First-principles data

Y₆CuBr₁₀ (P-1) was studied in r2SCAN+rVV10, where its electric field gradient Vzz at Cu equals -0.80 ×10²¹ V/m², its ηQ(Cu) equals 0.71, its absolute value of the nuclear quadrupole coupling constant of copper equals 4.25 MHz and its highest-frequency Cu NQR line equals 2.30 MHz.
Within r2SCAN, Co₃Ir (P6₃/mmc) is found to have an electric field gradient Vzz at Co of 0.76 ×10²¹ V/m², a ηQ(Co) of 0.10, an absolute value of the nuclear quadrupole coupling constant of cobalt of 7.74 MHz and a highest-frequency Co NQR line of 1.66 MHz.
Within r2SCAN, YAgMo2O8 (C2/m) is found to have an electric field gradient Vzz at Ag of -8.22 ×10²¹ V/m², a ηQ(Ag) of 0.16, an electric field gradient Vzz at Y of -5.62 ×10²¹ V/m² and a ηQ(Y) of 0.32.
Rh2IrCu (P4/mmm) was studied in r2SCAN, where its electric field gradient Vzz at Rh equals 1.71 ×10²¹ V/m², its ηQ(Rh) equals 0.00, its electric field gradient Vzz at Cu equals 0.82 ×10²¹ V/m², its ηQ(Cu) equals 0.00, its absolute value of the nuclear quadrupole coupling constant of copper equals 4.36 MHz and its highest-frequency Cu NQR line equals 2.18 MHz.
Pd₇B₃ (P6₃mc) was studied in r2SCAN, where its electric field gradient Vzz at B equals -0.64 ×10²¹ V/m², its ηQ(B) equals 0.14, its absolute value of the nuclear quadrupole coupling constant of boron equals 0.627 MHz and its highest-frequency B NQR line equals 0.314 MHz.
Ni₄Cu₃In (Pmma) was studied in r2SCAN, where its electric field gradient Vzz at In equals -2.26 ×10²¹ V/m², its ηQ(In) equals 0.96, its absolute value of the nuclear quadrupole coupling constant of indium equals 42.2 MHz and its highest-frequency In NQR line equals 6.46 MHz.
Mn2ZnGa (I4/mmm) was studied in r2SCAN, where its electric field gradient Vzz at Mn equals 3.97 ×10²¹ V/m², its ηQ(Mn) equals 0.00, its absolute value of the nuclear quadrupole coupling constant of manganese equals 31.7 MHz, its highest-frequency Mn NQR line equals 9.50 MHz, its electric field gradient Vzz at Zn equals -2.98 ×10²¹ V/m² and its ηQ(Zn) equals 0.00.
TiV₂ (P6₃/mmc) was studied in r2SCAN, where its electric field gradient Vzz at Ti equals -0.26 ×10²¹ V/m², its ηQ(Ti) equals 0.00, its absolute value of the nuclear quadrupole coupling constant of titanium equals 1.57 MHz and its highest-frequency Ti NQR line equals 0.337 MHz.
La₂RhPtGe₄ (Amm2) was studied in r2SCAN, where its electric field gradient Vzz at Rh equals -2.88 ×10²¹ V/m² and its ηQ(Rh) equals 0.54.
NaCuPdF₆ (P4₂nm) was studied in r2SCAN+U, where its electric field gradient Vzz at Na equals -1.35 ×10²¹ V/m², its ηQ(Na) equals 0.06, its absolute value of the nuclear quadrupole coupling constant of sodium equals 3.39 MHz, its highest-frequency Na NQR line equals 1.70 MHz, its electric field gradient Vzz at Cu equals 26.6 ×10²¹ V/m² and its ηQ(Cu) equals 0.15.
La₄Ru₂Ag (Cc) was studied in r2SCAN, where its electric field gradient Vzz at Ag equals 13.1 ×10²¹ V/m² and its ηQ(Ag) equals 0.75.
platinum diphosphide (PtP₂) (Pnnm) was studied in r2SCAN, where its electric field gradient Vzz at P equals 3.25 ×10²¹ V/m² and its ηQ(P) equals 0.51.
MgPd₂PtB (P4/mmm) was studied in r2SCAN, where its electric field gradient Vzz at Mg equals 0.53 ×10²¹ V/m², its ηQ(Mg) equals 0.00, its absolute value of the nuclear quadrupole coupling constant of magnesium equals 2.54 MHz, its highest-frequency Mg NQR line equals 0.761 MHz and its ηQ(Pd) equals 0.93.
Within r2SCAN, Cu3AsS4 (Pmn21) is found to have an electric field gradient Vzz at As of 0.63 ×10²¹ V/m², a ηQ(As) of 0.56, an absolute value of the nuclear quadrupole coupling constant of arsenic of 4.76 MHz and a highest-frequency As NQR line of 2.50 MHz.
Within r2SCAN, Li₂YPO (P4/mmm) is found to have an electric field gradient Vzz at P of 1.66 ×10²¹ V/m², a ηQ(P) of 0.00, an electric field gradient Vzz at O of -1.49 ×10²¹ V/m², a ηQ(O) of 0.00, an absolute value of the nuclear quadrupole coupling constant of oxygen of 0.921 MHz and a highest-frequency O NQR line of 0.276 MHz.
MgNb₂Rh₃Sb₃ (Cc) was studied in r2SCAN, where its electric field gradient Vzz at Mg equals -0.27 ×10²¹ V/m², its ηQ(Mg) equals 0.63, its absolute value of the nuclear quadrupole coupling constant of magnesium equals 1.31 MHz and its highest-frequency Mg NQR line equals 0.369 MHz.